DFT results

Q: What does DFT-r2SCAN give for a Mn₄Mg₃Si₄(121) slab (space group Immm)?
A: The surface energy is 1.1 J/m2.

Q: What does DFT-r2SCAN give for a TiTlSbO₆(10-12) slab (space group P312)?
A: The surface energy is 1.0 J/m2.

Task: estimate the r²SCAN+rVV10 result for an InGeTe₃(10-11) slab (space group P-31m) (Te-terminated, with In beneath).
Answer: surface energy 0.3 J/m2

Q: What does DFT-r2SCAN give for a Pd₂Gd₂O₇(331) slab (space group Fd-3m) (remark: may be polar)?
A: The surface energy is 1.6 J/m2.

Task: estimate the DFT-r2SCAN result for the (010) surface of AgCu2SbS4 (space group Pmn21).
Answer: surface energy 0.2 J/m2

Task: estimate the DFT-PBEsol result for a CuAg₄(001) slab (space group Cmcm) (6.0 Å thick film).
Answer: surface energy 1.2 J/m2

Task: estimate the DFT-r2SCAN result for an In₃Y₅(10-11) slab (space group P6₃/mcm) (Y-terminated, with In beneath).
Answer: surface energy 1.1 J/m2

Q: What does DFT-r2SCAN give for an OsZrHf₁₄O₃₂(1-31) slab (space group P1)?
A: The surface energy is 1.5 J/m2.

Q: What does DFT-r2SCAN give for a CuCsGeSe₃(201) slab (space group P4cc) (remark: perhaps lowered by a distortion)?
A: The surface energy is 0.2 J/m2.

Q: What does MACE-MPA-0 (machine-learned potential) give for the (100) surface of Co2PtSi2 (space group P4/mbm) (9.9 Å film)?
A: The surface energy is 1.7 J/m2.

Task: estimate the r²SCAN+rVV10 result for the (201) surface of K2C2O4 (space group Pbam).
Answer: surface energy 0.4 J/m2

Q: What does DFT-r2SCAN give for the (120) surface of Zr21S8 (space group I4/m)?
A: The surface energy is 1.7 J/m2.

Q: What does DFT-r2SCAN give for the (12-34) surface of Sc3AgGa2 (space group P-3m1)?
A: The surface energy is 1.4 J/m2.

Task: estimate the DFT-r2SCAN result for the (113) surface of Ta2W3Si10 (space group C2/m).
Answer: surface energy 2.4 J/m2

Q: What does r²SCAN+rVV10 give for the (010) surface of SrYAgTe3 (space group Cmcm) (ending in Sr over 2 Te)?
A: The surface energy is 0.6 J/m2.

Q: What does DFT-r2SCAN give for a Pt₇Ti₉N₂(111) slab (space group Pm-3m)?
A: The surface energy is 2.1 J/m2.

Q: What does r²SCAN+rVV10 give for a CuAg₃TeS(101) slab (space group I4₁md) (remark: perhaps lowered by a distortion)?
A: The surface energy is 0.4 J/m2.

Task: estimate the DFT-r2SCAN result for a Ga₃Mn₂(111) slab (space group P4₁32).
Answer: surface energy 1.1 J/m2

Task: estimate the r²SCAN+rVV10 result for a CuSi₂P₃(101) slab (space group Cc).
Answer: surface energy 1.1 J/m2

Q: What does DFT-r2SCAN give for a uranium trioxide(101) slab (space group C2/c)?
A: The surface energy is 0.6 J/m2.

Q: What does DFT-r2SCAN give for a perovskite MoCaO₃(100) slab?
A: The surface energy is 1.5 J/m2.

Q: What does MACE-MPA-0 (machine-learned potential) give for a Pt₂BaSb₂(110) slab (space group C2/m) (14.3 Å thick film)?
A: The surface energy is 0.6 J/m2.

Task: estimate the r²SCAN+rVV10 result for a NiY₃Ge₂(102) slab (space group Pnma).
Answer: surface energy 1.5 J/m2

Task: estimate the r²SCAN+rVV10 result for a GaHg₂AgS₄(001) slab (space group I-42m).
Answer: surface energy 0.3 J/m2